{"formula": "Ca3Y3Pd4", "sg": "Amm2", "xc": "DFT (r2SCAN)", "states at the Fermi level per eV per atom of its element (Ca 3d)": 0.47, "states at the Fermi level per eV per atom of its element (Y 4d)": 0.97, "states at the Fermi level per eV per atom of its element (Pd 4d)": 0.11}
{"formula": "Sr2ZnAl7", "sg": "P-4m2", "xc": "DFT (r2SCAN)", "states at the Fermi level per eV per atom of its element (Sr 4d)": 0.19, "states at the Fermi level per eV per atom of its element (Zn 3d)": 0.009, "states at the Fermi level per eV per atom of its element (Al 3p)": 0.18}
{"formula": "Y6SbP2Te3", "sg": "C2/m", "xc": "r2SCAN+rVV10", "states at the Fermi level per eV per atom of its element (Y 4d)": 0.49, "states at the Fermi level per eV per atom of its element (Sb 5s)": 0.004, "states at the Fermi level per eV per atom of its element (Sb 5p)": 0.080, "states at the Fermi level per eV per atom of its element (P 3p)": 0.039, "states at the Fermi level per eV per atom of its element (Te 5s)": 0.003, "states at the Fermi level per eV per atom of its element (Te 5p)": 0.063}
{"formula": "SrPt4Ga2Al", "sg": "R-3m", "xc": "DFT (r2SCAN)", "states at the Fermi level per eV per atom of its element (Sr 4d)": 0.57, "states at the Fermi level per eV per atom of its element (Pt 5d)": 0.22, "states at the Fermi level per eV per atom of its element (Ga 4s)": 0.054, "states at the Fermi level per eV per atom of its element (Ga 4p)": 0.35, "states at the Fermi level per eV per atom of its element (Al 3p)": 0.24}
{"formula": "SrNi2SnSb", "sg": "P4/nmm", "xc": "DFT (r2SCAN)", "states at the Fermi level per eV per atom of its element (Sr 4d)": 0.40, "states at the Fermi level per eV per atom of its element (Ni 3d)": 0.62, "states at the Fermi level per eV per atom of its element (Sn 5s)": 0.033, "states at the Fermi level per eV per atom of its element (Sn 5p)": 0.31, "states at the Fermi level per eV per atom of its element (Sb 5s)": 0.024, "states at the Fermi level per eV per atom of its element (Sb 5p)": 0.47}
{"formula": "V5W2Fe", "sg": "I4/mmm", "xc": "DFT (r2SCAN)", "states at the Fermi level per eV per atom of its element (V 3d)": 0.70, "states at the Fermi level per eV per atom of its element (W 5d)": 0.42, "states at the Fermi level per eV per atom of its element (Fe 3d)": 0.37}
{"formula": "Sc8Ge3Te4S", "sg": "R-3m", "xc": "DFT (r2SCAN)", "states at the Fermi level per eV per atom of its element (Sc 3d)": 0.57, "states at the Fermi level per eV per atom of its element (Ge 4s)": 0.002, "states at the Fermi level per eV per atom of its element (Ge 4p)": 0.063, "states at the Fermi level per eV per atom of its element (Te 5s)": 0.001, "states at the Fermi level per eV per atom of its element (Te 5p)": 0.058, "states at the Fermi level per eV per atom of its element (S 3p)": 0.028}
{"formula": "Mg2RhGeSi", "sg": "C2/m", "xc": "DFT (r2SCAN)", "states at the Fermi level per eV per atom of its element (Rh 4d)": 0.33, "states at the Fermi level per eV per atom of its element (Ge 4s)": 0.022, "states at the Fermi level per eV per atom of its element (Ge 4p)": 0.38, "states at the Fermi level per eV per atom of its element (Si 3p)": 0.28}
{"formula": "Li2FeRh3O8", "sg": "R-3m", "xc": "r2SCAN+U", "states at the Fermi level per eV per atom of its element (Fe 3d)": 0.070, "states at the Fermi level per eV per atom of its element (Rh 4d)": 1.35, "states at the Fermi level per eV per atom of its element (O 2p)": 0.27}
{"formula": "CaYMgZn", "sg": "F-43m", "xc": "DFT (r2SCAN)", "states at the Fermi level per eV per atom of its element (Ca 3d)": 0.58, "states at the Fermi level per eV per atom of its element (Y 4d)": 1.33, "states at the Fermi level per eV per atom of its element (Zn 3d)": 0.010}
{"formula": "Ti3Zn2In2", "sg": "Cmmm", "xc": "DFT (r2SCAN)", "states at the Fermi level per eV per atom of its element (Ti 3d)": 0.90, "states at the Fermi level per eV per atom of its element (Zn 3d)": 0.016, "states at the Fermi level per eV per atom of its element (In 5s)": 0.008, "states at the Fermi level per eV per atom of its element (In 5p)": 0.12}
{"formula": "AgAu3Al2", "sg": "C2/m", "xc": "DFT (r2SCAN)", "states at the Fermi level per eV per atom of its element (Ag 4d)": 0.069, "states at the Fermi level per eV per atom of its element (Au 5d)": 0.064, "states at the Fermi level per eV per atom of its element (Al 3p)": 0.31}
{"formula": "Ti4IrGa", "sg": "C2/m", "xc": "DFT (r2SCAN)", "states at the Fermi level per eV per atom of its element (Ti 3d)": 0.69, "states at the Fermi level per eV per atom of its element (Ir 5d)": 0.37, "states at the Fermi level per eV per atom of its element (Ga 4s)": 0.047, "states at the Fermi level per eV per atom of its element (Ga 4p)": 0.27}
{"formula": "EuSi6", "sg": "Cmcm", "xc": "DFT (r2SCAN)", "states at the Fermi level per eV per atom of its element (Eu 5d)": 0.40, "states at the Fermi level per eV per atom of its element (Eu 4f)": 0.17, "states at the Fermi level per eV per atom of its element (Si 3p)": 0.17}
{"formula": "Mg2ZrNbN4", "sg": "P2/m", "xc": "DFT (r2SCAN)", "states at the Fermi level per eV per atom of its element (Zr 4d)": 0.28, "states at the Fermi level per eV per atom of its element (Nb 4d)": 0.89, "states at the Fermi level per eV per atom of its element (N 2p)": 0.12}
{"formula": "CaPt6B3", "sg": "Cm", "xc": "DFT (r2SCAN)", "states at the Fermi level per eV per atom of its element (Ca 3d)": 0.11, "states at the Fermi level per eV per atom of its element (Pt 5d)": 0.22, "states at the Fermi level per eV per atom of its element (B 2p)": 0.29}
{"formula": "ScNb4Mn5", "sg": "P4/mmm", "xc": "DFT (r2SCAN)", "states at the Fermi level per eV per atom of its element (Sc 3d)": 1.19, "states at the Fermi level per eV per atom of its element (Nb 4d)": 0.45, "states at the Fermi level per eV per atom of its element (Mn 3d)": 0.52}
{"formula": "Sc3Ga2Al", "sg": "Cmmm", "xc": "DFT (r2SCAN)", "states at the Fermi level per eV per atom of its element (Sc 3d)": 0.57, "states at the Fermi level per eV per atom of its element (Ga 4s)": 0.036, "states at the Fermi level per eV per atom of its element (Ga 4p)": 0.12, "states at the Fermi level per eV per atom of its element (Al 3p)": 0.11}
{"formula": "Pr3Ni13B2", "sg": "P6/mmm", "xc": "DFT (r2SCAN)", "states at the Fermi level per eV per atom of its element (Pr 5d)": 0.29, "states at the Fermi level per eV per atom of its element (Ni 3d)": 0.52, "states at the Fermi level per eV per atom of its element (B 2p)": 0.19}
{"formula": "Ti3Co2Au", "sg": "P4/mmm", "xc": "DFT (r2SCAN)", "states at the Fermi level per eV per atom of its element (Ti 3d)": 1.03, "states at the Fermi level per eV per atom of its element (Co 3d)": 0.27, "states at the Fermi level per eV per atom of its element (Au 5d)": 0.12}
{"formula": "Ba3La2YTe6", "sg": "C2/m", "xc": "r2SCAN+rVV10", "states at the Fermi level per eV per atom of its element (Ba 5d)": 0.54, "states at the Fermi level per eV per atom of its element (La 5d)": 1.14, "states at the Fermi level per eV per atom of its element (La 4f)": 0.17, "states at the Fermi level per eV per atom of its element (Y 4d)": 0.97, "states at the Fermi level per eV per atom of its element (Te 5s)": 0.003, "states at the Fermi level per eV per atom of its element (Te 5p)": 0.063}
{"formula": "ScAgGa", "sg": "Imm2", "xc": "DFT (r2SCAN)", "states at the Fermi level per eV per atom of its element (Sc 3d)": 0.78, "states at the Fermi level per eV per atom of its element (Ag 4d)": 0.049, "states at the Fermi level per eV per atom of its element (Ga 4s)": 0.013, "states at the Fermi level per eV per atom of its element (Ga 4p)": 0.13}
{"formula": "YZrZn10", "sg": "Pmmm", "xc": "DFT (r2SCAN)", "states at the Fermi level per eV per atom of its element (Y 4d)": 0.83, "states at the Fermi level per eV per atom of its element (Zr 4d)": 1.26, "states at the Fermi level per eV per atom of its element (Zn 3d)": 0.008}
{"formula": "LaCu9Zn2", "sg": "I41/amd", "xc": "DFT (r2SCAN)", "states at the Fermi level per eV per atom of its element (La 5d)": 1.27, "states at the Fermi level per eV per atom of its element (La 4f)": 0.10, "states at the Fermi level per eV per atom of its element (Cu 3d)": 0.12, "states at the Fermi level per eV per atom of its element (Zn 3d)": 0.009}
{"formula": "BaRh6As4", "sg": "P-6m2", "xc": "DFT (r2SCAN)", "states at the Fermi level per eV per atom of its element (Ba 5d)": 0.23, "states at the Fermi level per eV per atom of its element (Rh 4d)": 0.61, "states at the Fermi level per eV per atom of its element (As 4s)": 0.028, "states at the Fermi level per eV per atom of its element (As 4p)": 0.28}
{"formula": "Li4Pu3ZrS8", "sg": "R-3m", "xc": "DFT (r2SCAN)", "states at the Fermi level per eV per atom of its element (Pu 6d)": 0.28, "states at the Fermi level per eV per atom of its element (Pu 5f)": 1.79, "states at the Fermi level per eV per atom of its element (Zr 4d)": 0.84, "states at the Fermi level per eV per atom of its element (S 3p)": 0.050}
{"formula": "BaPd6Au6", "sg": "Immm", "xc": "DFT (r2SCAN)", "states at the Fermi level per eV per atom of its element (Ba 5d)": 0.21, "states at the Fermi level per eV per atom of its element (Pd 4d)": 0.62, "states at the Fermi level per eV per atom of its element (Au 5d)": 0.12}
{"formula": "In8As", "sg": "I4/mmm", "xc": "DFT (r2SCAN)", "states at the Fermi level per eV per atom of its element (In 5s)": 0.11, "states at the Fermi level per eV per atom of its element (In 5p)": 0.31, "states at the Fermi level per eV per atom of its element (As 4s)": 0.066, "states at the Fermi level per eV per atom of its element (As 4p)": 0.55}
{"formula": "ZrNiP", "sg": "P-6m2", "xc": "DFT (r2SCAN)", "states at the Fermi level per eV per atom of its element (Zr 4d)": 1.09, "states at the Fermi level per eV per atom of its element (Ni 3d)": 0.47, "states at the Fermi level per eV per atom of its element (P 3p)": 0.083}
{"formula": "Yb2Ni7", "sg": "R-3m", "xc": "DFT (r2SCAN)", "states at the Fermi level per eV per atom of its element (Yb 5d)": 0.26, "states at the Fermi level per eV per atom of its element (Yb 4f)": 3.80, "states at the Fermi level per eV per atom of its element (Ni 3d)": 0.86}
{"formula": "Ni6GaGe", "sg": "P4/mmm", "xc": "DFT (r2SCAN)", "states at the Fermi level per eV per atom of its element (Ni 3d)": 0.78, "states at the Fermi level per eV per atom of its element (Ga 4s)": 0.058, "states at the Fermi level per eV per atom of its element (Ga 4p)": 0.051, "states at the Fermi level per eV per atom of its element (Ge 4s)": 0.009, "states at the Fermi level per eV per atom of its element (Ge 4p)": 0.086}
{"formula": "Ca6IrAu", "sg": "P-31c", "xc": "DFT (r2SCAN)", "states at the Fermi level per eV per atom of its element (Ca 3d)": 0.45, "states at the Fermi level per eV per atom of its element (Ir 5d)": 0.14, "states at the Fermi level per eV per atom of its element (Au 5d)": 0.025}